Simulation summary

- CuPt₆Mn (space group No. 225): r²SCAN magnetic moment 0.00 μB/formula unit
- Cu2MgThSe4 (space group P-3m1): r²SCAN magnetic moment 0.00 μB/formula unit
- MnY₃O₆ (space group No. 123): r²SCAN+U (remark: the magnetic order is undecided) magnetic moment 4.23 μB/formula unit
- NiFe₇ (space group No. 47): LDA (remark: another spin order may be lower) magnetic moment 17.66 μB/formula unit
- TlFeF6 (space group R-3): r²SCAN+U magnetic moment 0.00 μB/formula unit
- B2 RuTi (space group No. 221): r²SCAN magnetic moment 0.00 μB/formula unit
- LiLaI2 (space group P-3m1): r²SCAN+rVV10 magnetic moment 0.00 μB/formula unit
- Li₃KO₂ (space group No. 164): r²SCAN+rVV10 magnetic moment 0.00 μB/formula unit
- Au₃Mo₂Ti₃C₄ (space group No. 164): r²SCAN magnetic moment 0.00 μB/formula unit
- (PH4)(HS) (space group P4/nmm): r²SCAN+rVV10 magnetic moment 0.00 μB/formula unit
- ScYSe₂ (space group No. 160): r²SCAN magnetic moment 0.00 μB/formula unit
- Ba₂FeNbO₆ (barium iron niobate) (space group No. 225): GGA-PBEsol (remark: other calculations of this phase find no net moment) magnetic moment 4.86 μB/formula unit
- Co₄RbO₈ (space group No. 87): r²SCAN (remark: the magnetic order is undecided) magnetic moment 0.00 μB/formula unit
- cubic antiperovskite K₃OI: r²SCAN+rVV10 magnetic moment 0.00 μB/formula unit
- Al₂CoMn (space group No. 139): GGA-PBEsol magnetic moment 0.00 μB/formula unit
- cubic Th3P4-type titanium(IV) nitride: r²SCAN magnetic moment 0.00 μB/formula unit
- Sn₂In₂Mg₂O₉ (space group No. 165): r²SCAN magnetic moment 0.00 μB/formula unit
- hexagonal iron telluride: r²SCAN (remark: other calculations of this phase find no net moment) magnetic moment 2.16 μB/formula unit
- CuCoPd2As2 (space group P-4m2): r²SCAN (remark: another spin order may be lower) magnetic moment 1.04 μB/formula unit
- NiVSi (space group No. 216): revPBE (remark: another spin order may be lower) magnetic moment 0.88 μB/formula unit
- Cs₃Fe₄O₇(OH)·H₂O (space group No. 1): GGA-PBE magnetic moment 0.00 μB/formula unit
- Ir₄Ca₃Si₄ (space group No. 217): r²SCAN magnetic moment 0.00 μB/formula unit
- AlSi₄C₄N (space group No. 160): HSEsol magnetic moment 0.00 μB/formula unit
- CoFe₂Mn (space group No. 71): GGA-PBEsol (remark: another spin order may be lower) magnetic moment 7.80 μB/formula unit